Compound; Space group; Case; Theory; Result
BaRe2O8·H2O; P-1; (001) surface, ending in O over O, O and Re, from the bulk band edges; HSE06; surface electron affinity 2.95 eV
Li2BiSbS4; Pmn21; (103) surface; r2SCAN+D4; surface energy 0.44 J/m2
ThV2Al20; Fd-3m; -; r²SCAN; "interband ε2 (0.5 eV) 151; interband ε2 (0.75 eV) 131; interband ε2 (1 eV) 92; interband ε2 (1.25 eV) 65; interband ε2 (1.5 eV) 45; interband ε2 (2 eV) 25"
CdBeS2; I-42d; electrons; HSE06 + SOC; "Seebeck coefficient at 900 K (doping 1e+18 per cm³) -479 μV/K; Seebeck coefficient at 900 K (doping 1e+19 per cm³) -285 μV/K; Seebeck coefficient at 900 K (doping 1e+20 per cm³) -122 μV/K"